First-principles data

crystal & space group & method & surface IP [eV] \\
\hline
monoclinic Ca5Si2N6(11-2) surface & C2/c, No. 15 & r2SCAN meta-GGA & 3.2 \\